First-principles data

According to r²SCAN, Sr$_{5}$In$_{4}$Sn (P4/mmm) has a volume per atom of 33 Å³ per atom.

At the r²SCAN level, TiTa6Nb5 (Immm) shows a single-crystal elastic constant C44 of 48.5 GPa, a single-crystal elastic constant C55 of 45.5 GPa and a single-crystal elastic constant C66 of 55.6 GPa.

At the HISS level, the (010) surface plane of Ga$_{3}$Al$_{2}$P$_{4}$Sb (Imm2) (slab thickness = 4.0 Å) shows a calculated E$_{g}$ of 1.9 eV.

At the r²SCAN level, CaAgGe$_{2}$ (P2$_{1}$/m) shows a R(450 nm) of 47 %, a R(550 nm) of 44 %, a R(633 nm) of 39 % and a R(650 nm) of 39 %.

According to r²SCAN, Zr$_{6}$FePt$_{2}$ (Amm2) (remark: metallic, and in good metals electrons carry most of the heat) has a Pugh's ductility index (B/G) of 3.92, a speed of longitudinal sound waves of 4.39 km s⁻¹, a S-wave velocity V$_{S}$ of 1.92 km s⁻¹, an average speed of sound of 2.16 km s⁻¹, a θ$_{D}$ of 239 K and a minimum lattice thermal conductivity of 0.63 W m⁻¹ K⁻¹.

At the r²SCAN level, SrCaZnN$_{2}$ (I4mm) shows an electron effective mass of 0.99 m₀.

According to r²SCAN+rVV10 shifted to the HSE06 gap, C$_{7}$H$_{7}$ClN$_{4}$ (P2$_{1}$/c) has a refractive index n (λ → ∞) of 1.70, a high-frequency dielectric constant of 2.87, a refractive index at a wavelength of 589 nm of 1.72, a zero-frequency electronic birefringence Δn(0) of 0.224, a refractive-index anisotropy at 589 nm of 0.239 and an Abbe number V$_{d}$ of 38.

According to r²SCAN, HfSn$_{3}$O$_{8}$ (P2/m) has a mass per unit volume of 7.504 g/cm³, an average distance from each atom to its closest neighbor of 2.063 Å, a unit-cell parameter a of 4.786 Å, a lattice constant b of 3.202 Å, a unit cell dimension c of 9.569 Å and a lattice parameter β (conventional cell) of 90.21 degrees.

According to r²SCAN, Zr2MoPd (P4/mmm) has a Drude plasma frequency of 5.09 eV, a Fermi-surface rms average of v$_{F}$ of 4.74 ×10⁵ m/s, a ρ$_{0λ}$ product of 10.2 ×10⁻¹⁶ Ω m², a minimum unscreened plasma frequency of 4.72 eV, a ħω_p (max) of 5.78 eV and a product of resistivity and electron mean free path along the most favourable axis of 8.70 ×10⁻¹⁶ Ω m².

At the mBJ level, YBiO$_{2}$Se (Cmcm) shows a calculated E$_{g}$ of 2.3 eV.

According to r²SCAN, MgSnSe$_{2}$ (P$\bar{3}$m1) has a volume per atom of 24 Å³ per atom.

At the r²SCAN with spin–orbit coupling level, holes in the valence band of MgSiP$_{2}$ (Pna2$_{1}$) shows a Seebeck coefficient at 900 K and a carrier concentration of 1e+18 cm⁻³ of 705 μV/K, a Seebeck coefficient at 900 K and a carrier concentration of 1e+19 cm⁻³ of 507 μV/K, a Seebeck coefficient at 900 K and a carrier concentration of 1e+20 cm⁻³ of 318 μV/K and a Seebeck coefficient at 900 K and a carrier concentration of 1e+21 cm⁻³ of 167 μV/K.

According to r²SCAN+rVV10, BeSO4·4H2O (I-4c2) has a m* of holes parallel to the (001) plane of 5.5 m₀ and an effective mass of holes in the c direction of 8.9 m₀.

At the r²SCAN level, Ti$_{2}$MnCu (P4/mmm) shows an imaginary part of the dielectric constant due to interband transitions at 3 eV of 25 and an imaginary part of the dielectric constant due to interband transitions at 5 eV of 12.

At the a dielectric-dependent hybrid with spin–orbit coupling level, the junction between β-Ga$_{2}$O$_{3}$ and β-Al$_{0.25}$In$_{0.25}$Ga$_{1.5}$O$_{3}$, (010) orientation, at the in-plane lattice constant of β-Al$_{0.5}$Ga$_{1.5}$O$_{3}$ (remark: this method failed a lab check: barrier for holes) shows a barrier height for holes going from β-Ga$_{2}$O$_{3}$ to β-Al$_{0.25}$In$_{0.25}$Ga$_{1.5}$O$_{3}$ of -0.0716 eV.

According to rVV10, MgAg2SnS4 (P-42m) (-1% biaxial strain in the (001) plane) has a volume per atom of 24 Å³ per atom.

At the r²SCAN+U+rVV10 shifted to the HSE06 gap level, Ti$_{3}$TeI$_{4}$Br$_{3}$ (P3m1) shows a refractive index n (λ → ∞) of 2.39, a high-frequency dielectric constant of 5.71, a refractive index at a wavelength of 589 nm of 2.74, a zero-frequency electronic birefringence Δn(0) of 0.140, a refractive-index anisotropy at 589 nm of 0.285 and a direct optical absorption onset E$_{onset}$ at 1 μm⁻¹ of 2.21 eV.

At the r²SCAN level, W$_{74}$Ni$_{26}$ metallic glass (remark: a learned potential made the glass) shows a Kubo-Greenwood resistivity at room temperature of 139 μΩ·cm.

At the r²SCAN level, LiScP$_{2}$O$_{7}$ (P2$_{1}$) (for T = 600 K) shows a phonon frequency at which cumulative κ$_{lat}$ reaches 50% of the total of 57 1/cm and a phonon frequency at which cumulative κ$_{lat}$ reaches 90% of the total of 260 1/cm.

According to r²SCAN, Mg$_{4}$PdPt$_{5}$ (Pmmm) has a Drude plasma frequency of 5.53 eV, a Fermi-surface rms average of v$_{F}$ of 6.91 ×10⁵ m/s, a ρ$_{0λ}$ product of 11.9 ×10⁻¹⁶ Ω m², a minimum unscreened plasma frequency of 4.19 eV, a ħω_p (max) of 6.76 eV and a product of resistivity and electron mean free path along the most favourable axis of 7.74 ×10⁻¹⁶ Ω m².

According to r²SCAN, IrPtGe$_{2}$ (Pmc2$_{1}$) has a product of resistivity and electron mean free path along the least favourable axis of 50.3 ×10⁻¹⁶ Ω m².

At the r²SCAN+rVV10 level, Ag$_{5}$PSe$_{4}$Br$_{2}$ (Amm2) shows a formation energy relative to the convex hull of 0.0 meV atom⁻¹, an atomization energy per atom of 3.01 eV atom⁻¹ and a mass per unit volume of 6.03 g/cm³.

At the HSE level, Na$_{2}$ZnGeO$_{4}$ (Pc) shows a calculated minimum direct band gap of 4.62 eV and a calculated band gap in the presence of spin-orbit coupling of 4.56 eV.

According to r²SCAN, Y$_{8}$IrZn$_{2}$ (C2/m) has a net spin moment with SOC of 0.34 μB per formula unit.